{"compound": "RbNa₂Pu₂O₇", "space_group": "Cmcm", "method": "DFT-r2SCAN", "N_v at 300 K [per cm³]": 3e+20, "energy separation to the next valence band of the same spin [eV]": 0.00, "splitting between the highest spin-up and highest spin-down valence states [eV]": 1.12}
{"compound": "RbInNpCl₆", "space_group": "P4₂nm", "method": "r²SCAN+rVV10", "N_v at 300 K [per cm³]": 1.1e+20, "energy separation to the next valence band of the same spin [eV]": 0.08, "splitting between the highest spin-up and highest spin-down valence states [eV]": 0.19}